Formula & Symmetry & Theory & Remark & Result \\
\hline
Sr2CaIn2As4 & C2/m & r2SCAN + spin-orbit coupling & The undoped crystal's own electrons and holes change the coefficient by 10 μV/K or more up to 10¹⁸ per cm³ at 600 K and up to 10¹⁹ at 900 K, and the second set's often at heavier doping and lower temperature too. Those values, of which some even have their sign reversed, hang on the gap, and on giving electrons and holes the same relaxation time. r2SCAN usually makes a gap too narrow. HSE06 gives these bands a gap of 0.73 eV & undoped σ/τ along the least conducting axis at room temperature 0.00011 ×10¹⁸ per Ω m s; undoped σ/τ along the least conducting axis at 600 K 0.024 ×10¹⁸ per Ω m s; undoped σ/τ along the least conducting axis at 900 K 0.18 ×10¹⁸ per Ω m s \\
chalcopyrite ZnSiAs2 & I-42d & HSE06 + spin-orbit coupling & - & σ/τ at zero doping and T = 900 K 0.00019 ×10¹⁸ per Ω m s \\
ordered Cd0.5Zn0.5O & Pmn21 & HSE06 + spin-orbit coupling & - & σ/τ at zero doping and T = 900 K 0.0010 ×10¹⁸ per Ω m s \\
Sr5Si3 & I4/mcm & r2SCAN + spin-orbit coupling & The undoped crystal's own electrons and holes change the coefficient by 10 μV/K or more up to 10²¹ per cm³ at 300 K, up to 10²¹ at 600 K and up to 10²¹ at 900 K, and the second set's often at heavier doping and lower temperature too. Those values hang on the overlap, and on giving electrons and holes the same relaxation time. r2SCAN can close a real gap. HSE06 gives these bands no gap & a-axis electrical conductivity per relaxation time σ/τ of the undoped material at room temperature 57 ×10¹⁸ per Ω m s; a-axis electrical conductivity per relaxation time σ/τ of the undoped material at 600 K 57 ×10¹⁸ per Ω m s; a-axis electrical conductivity per relaxation time σ/τ of the undoped material at 900 K 58 ×10¹⁸ per Ω m s; σcc/τ at zero doping and T = 300 K 7.7 ×10¹⁸ per Ω m s; σcc/τ at zero doping and T = 600 K 9.1 ×10¹⁸ per Ω m s; σcc/τ at zero doping and T = 900 K 12 ×10¹⁸ per Ω m s \\
BaIrIn4 & Pmma & r2SCAN + spin-orbit coupling & The undoped crystal's own electrons and holes change the coefficient by 10 μV/K or more up to 10²⁰ per cm³ at 300 K, up to 10²¹ at 600 K and up to 10²¹ at 900 K, and the second set's often at heavier doping and lower temperature too. Those values hang on the overlap, and on giving electrons and holes the same relaxation time. HSE06 gives these bands no gap & σ/τ at zero doping and T = 300 K 200 ×10¹⁸ per Ω m s; σ/τ at zero doping and T = 600 K 190 ×10¹⁸ per Ω m s; σ/τ at zero doping and T = 900 K 190 ×10¹⁸ per Ω m s \\
Ba3CaGe2 & Ibam & r2SCAN + spin-orbit coupling & The undoped crystal's own electrons and holes change the coefficient by 10 μV/K or more up to 10¹⁸ per cm³ at 300 K, up to 10¹⁹ at 600 K and up to 10²⁰ at 900 K, and the second set's often at heavier doping and lower temperature too. Those values, of which some even have their sign reversed, hang on the gap, and on giving electrons and holes the same relaxation time. r2SCAN usually makes a gap too narrow. HSE06 gives these bands a gap of 0.33 eV & σ/τ at zero doping and T = 300 K 0.047 ×10¹⁸ per Ω m s; σ/τ at zero doping and T = 600 K 0.59 ×10¹⁸ per Ω m s; σ/τ at zero doping and T = 900 K 1.8 ×10¹⁸ per Ω m s \\
MoCr2Si6 & C222 & r2SCAN + spin-orbit coupling & The undoped crystal's own electrons and holes change the coefficient by 10 μV/K or more up to 10¹⁹ per cm³ at 600 K and up to 10²⁰ at 900 K, and the second set's often at heavier doping and lower temperature too. Those values hang on the gap, and on giving electrons and holes the same relaxation time. HSE06 gives these bands a gap of 1.10 eV & σ/τ at zero doping and T = 300 K 0.00074 ×10¹⁸ per Ω m s; σ/τ at zero doping and T = 600 K 0.14 ×10¹⁸ per Ω m s; σ/τ at zero doping and T = 900 K 1.0 ×10¹⁸ per Ω m s \\
ordered ZnTe0.8S0.2 & Imm2 & r2SCAN + spin-orbit coupling & - & σ/τ at zero doping and T = 900 K 0.00078 ×10¹⁸ per Ω m s \\
cadmium sulfide & R3m & r2SCAN + spin-orbit coupling & - & a-axis electrical conductivity per relaxation time σ/τ of the undoped material at 900 K 0.00026 ×10¹⁸ per Ω m s; σcc/τ at zero doping and T = 900 K 0.00026 ×10¹⁸ per Ω m s \\
Ca4Cu3Zn2P5 & P63/mmc & r2SCAN + spin-orbit coupling & The undoped crystal's own electrons and holes change the coefficient by 10 μV/K or more up to 10¹⁹ per cm³ at 300 K, up to 10¹⁹ at 600 K and up to 10²⁰ at 900 K, and the second set's often at heavier doping and lower temperature too. Those values hang on the gap, and on giving electrons and holes the same relaxation time. r2SCAN usually makes a gap too narrow. HSE06 gives these bands a gap of 0.59 eV & a-axis electrical conductivity per relaxation time σ/τ of the undoped material at room temperature 0.79 ×10¹⁸ per Ω m s; a-axis electrical conductivity per relaxation time σ/τ of the undoped material at 600 K 4.6 ×10¹⁸ per Ω m s; a-axis electrical conductivity per relaxation time σ/τ of the undoped material at 900 K 9.9 ×10¹⁸ per Ω m s \\
Y3In3ZrSe8 & R-3m & HSE06 + spin-orbit coupling & - & a-axis electrical conductivity per relaxation time σ/τ of the undoped material at room temperature 0.00014 ×10¹⁸ per Ω m s; a-axis electrical conductivity per relaxation time σ/τ of the undoped material at 600 K 0.037 ×10¹⁸ per Ω m s; a-axis electrical conductivity per relaxation time σ/τ of the undoped material at 900 K 0.29 ×10¹⁸ per Ω m s; σcc/τ at zero doping and T = 300 K 0.00024 ×10¹⁸ per Ω m s; σcc/τ at zero doping and T = 600 K 0.064 ×10¹⁸ per Ω m s; σcc/τ at zero doping and T = 900 K 0.51 ×10¹⁸ per Ω m s \\
chalcopyrite lithium gallium telluride & - & r2SCAN + spin-orbit coupling & - & σ/τ at zero doping and T = 900 K 9.1e-05 ×10¹⁸ per Ω m s \\
ScInS2 & R3m & HSE06 + spin-orbit coupling & - & σ/τ at zero doping and T = 600 K 0.0016 ×10¹⁸ per Ω m s; σ/τ at zero doping and T = 900 K 0.051 ×10¹⁸ per Ω m s \\
BPSe4 & I-4 & r2SCAN + spin-orbit coupling & - & σ/τ at zero doping and T = 900 K 0.00057 ×10¹⁸ per Ω m s \\
ZnGeAsP & I212121 & r2SCAN + spin-orbit coupling & The undoped crystal's own electrons and holes change the coefficient by 10 μV/K or more up to 10¹⁸ per cm³ at 900 K, and the second set's often at heavier doping and lower temperature too. Those values hang on the gap, and on giving electrons and holes the same relaxation time. r2SCAN usually makes a gap too narrow. HSE06 gives these bands a gap of 1.60 eV & a-axis electrical conductivity per relaxation time σ/τ of the undoped material at 600 K 0.00010 ×10¹⁸ per Ω m s; a-axis electrical conductivity per relaxation time σ/τ of the undoped material at 900 K 0.0095 ×10¹⁸ per Ω m s; b-axis electrical conductivity per relaxation time σ/τ of the undoped material at 600 K 0.00010 ×10¹⁸ per Ω m s; b-axis electrical conductivity per relaxation time σ/τ of the undoped material at 900 K 0.0093 ×10¹⁸ per Ω m s; σcc/τ at zero doping and T = 600 K 0.00010 ×10¹⁸ per Ω m s; σcc/τ at zero doping and T = 900 K 0.0096 ×10¹⁸ per Ω m s \\
ThCr2B6 & Immm & r2SCAN + spin-orbit coupling & The undoped crystal's own electrons and holes change the coefficient by 10 μV/K or more up to 10²¹ per cm³ at 300 K, up to 10²¹ at 600 K and up to 10²¹ at 900 K, and the second set's often at heavier doping and lower temperature too. Those values hang on the overlap, and on giving electrons and holes the same relaxation time. r2SCAN can close a real gap & a-axis electrical conductivity per relaxation time σ/τ of the undoped material at room temperature 320 ×10¹⁸ per Ω m s; a-axis electrical conductivity per relaxation time σ/τ of the undoped material at 600 K 320 ×10¹⁸ per Ω m s; a-axis electrical conductivity per relaxation time σ/τ of the undoped material at 900 K 320 ×10¹⁸ per Ω m s; b-axis electrical conductivity per relaxation time σ/τ of the undoped material at room temperature 210 ×10¹⁸ per Ω m s; b-axis electrical conductivity per relaxation time σ/τ of the undoped material at 600 K 210 ×10¹⁸ per Ω m s; b-axis electrical conductivity per relaxation time σ/τ of the undoped material at 900 K 210 ×10¹⁸ per Ω m s \\
Ag2HgSiTeSe3 & Cm & r2SCAN + spin-orbit coupling & The undoped crystal's own electrons and holes change the coefficient by 10 μV/K or more up to 10¹⁹ per cm³ at 600 K and up to 10²⁰ at 900 K, and the second set's often at heavier doping and lower temperature too. Those values, of which some even have their sign reversed, hang on the gap, and on giving electrons and holes the same relaxation time. r2SCAN usually makes a gap too narrow. HSE06 gives these bands a gap of 0.81 eV & intrinsic electrical conductivity in the most conductive direction divided by the relaxation time at room temperature 0.0054 ×10¹⁸ per Ω m s; intrinsic electrical conductivity in the most conductive direction divided by the relaxation time at 600 K 0.32 ×10¹⁸ per Ω m s; intrinsic electrical conductivity in the most conductive direction divided by the relaxation time at 900 K 1.5 ×10¹⁸ per Ω m s; undoped electrical conductivity over relaxation time along the second principal axis at room temperature 0.0034 ×10¹⁸ per Ω m s; undoped electrical conductivity over relaxation time along the second principal axis at 600 K 0.19 ×10¹⁸ per Ω m s; undoped electrical conductivity over relaxation time along the second principal axis at 900 K 0.89 ×10¹⁸ per Ω m s \\
wurtz-stannite Cu2HgSiSe4 & - & r2SCAN + spin-orbit coupling & The undoped crystal's own electrons and holes change the coefficient by 10 μV/K or more up to 10¹⁹ per cm³ at 600 K and up to 10²⁰ at 900 K, and the second set's often at heavier doping and lower temperature too. Those values, of which some even have their sign reversed, hang on the gap, and on giving electrons and holes the same relaxation time. r2SCAN usually makes a gap too narrow. HSE06 gives these bands a gap of 1.01 eV & σcc/τ at zero doping and T = 300 K 0.0050 ×10¹⁸ per Ω m s; σcc/τ at zero doping and T = 600 K 0.23 ×10¹⁸ per Ω m s; σcc/τ at zero doping and T = 900 K 1.0 ×10¹⁸ per Ω m s \\
Bi2GeS4 & R-3m & r2SCAN + spin-orbit coupling & The undoped crystal's own electrons and holes change the coefficient by 10 μV/K or more up to 10¹⁸ per cm³ at 600 K and up to 10¹⁹ at 900 K, and the second set's often at heavier doping and lower temperature too. Those values hang on the gap, and on giving electrons and holes the same relaxation time. r2SCAN usually makes a gap too narrow. HSE06 gives these bands a gap of 0.73 eV & a-axis electrical conductivity per relaxation time σ/τ of the undoped material at room temperature 0.00019 ×10¹⁸ per Ω m s; a-axis electrical conductivity per relaxation time σ/τ of the undoped material at 600 K 0.072 ×10¹⁸ per Ω m s; a-axis electrical conductivity per relaxation time σ/τ of the undoped material at 900 K 0.66 ×10¹⁸ per Ω m s; σcc/τ at zero doping and T = 300 K 0.00011 ×10¹⁸ per Ω m s; σcc/τ at zero doping and T = 600 K 0.034 ×10¹⁸ per Ω m s; σcc/τ at zero doping and T = 900 K 0.26 ×10¹⁸ per Ω m s \\
Rb7Au5O2 & Immm & r2SCAN + spin-orbit coupling & The undoped crystal's own electrons and holes change the coefficient by 10 μV/K or more up to 10¹⁸ per cm³ at 600 K and up to 10²⁰ at 900 K, and the second set's often at heavier doping and lower temperature too. Those values, of which some even have their sign reversed, hang on the gap, and on giving electrons and holes the same relaxation time. r2SCAN usually makes a gap too narrow & σ/τ at zero doping and T = 600 K 0.0093 ×10¹⁸ per Ω m s; σ/τ at zero doping and T = 900 K 0.15 ×10¹⁸ per Ω m s \\
Sr2SnBiP & P21/m & HSE06 + spin-orbit coupling & - & undoped σ/τ along the least conducting axis at room temperature 0.00014 ×10¹⁸ per Ω m s; undoped σ/τ along the least conducting axis at 600 K 0.022 ×10¹⁸ per Ω m s; undoped σ/τ along the least conducting axis at 900 K 0.15 ×10¹⁸ per Ω m s \\
Bi3ScO7 & C2221 & r2SCAN + spin-orbit coupling & The undoped crystal's own electrons and holes change the coefficient by 10 μV/K or more up to 10²⁰ per cm³ at 300 K, up to 10²¹ at 600 K and up to 10²¹ at 900 K, and the second set's often at heavier doping and lower temperature too. Those values, of which some even have their sign reversed, hang on the overlap, and on giving electrons and holes the same relaxation time. r2SCAN can close a real gap. HSE06 gives these bands a gap of 0.12 eV & σcc/τ at zero doping and T = 300 K 1.4 ×10¹⁸ per Ω m s; σcc/τ at zero doping and T = 600 K 3.4 ×10¹⁸ per Ω m s; σcc/τ at zero doping and T = 900 K 6.4 ×10¹⁸ per Ω m s \\
Ba2Zn2Sb2O & P63/mmc & r2SCAN + spin-orbit coupling & The undoped crystal's own electrons and holes change the coefficient by 10 μV/K or more up to 10¹⁹ per cm³ at 900 K, and the second set's often at heavier doping and lower temperature too. Those values hang on the gap, and on giving electrons and holes the same relaxation time. r2SCAN usually makes a gap too narrow. HSE06 gives these bands a gap of 0.85 eV & σ/τ at zero doping and T = 600 K 0.0095 ×10¹⁸ per Ω m s; σ/τ at zero doping and T = 900 K 0.14 ×10¹⁸ per Ω m s \\
Ca2GaGeP & P21/m & r2SCAN + spin-orbit coupling & The undoped crystal's own electrons and holes change the coefficient by 10 μV/K or more up to 10¹⁹ per cm³ at 300 K, up to 10¹⁹ at 600 K and up to 10²⁰ at 900 K, and the second set's often at heavier doping and lower temperature too. Those values hang on the gap, and on giving electrons and holes the same relaxation time. r2SCAN usually makes a gap too narrow. HSE06 gives these bands a gap of 0.34 eV & undoped σ/τ along the least conducting axis at room temperature 0.19 ×10¹⁸ per Ω m s; undoped σ/τ along the least conducting axis at 600 K 0.97 ×10¹⁸ per Ω m s; undoped σ/τ along the least conducting axis at 900 K 2.0 ×10¹⁸ per Ω m s \\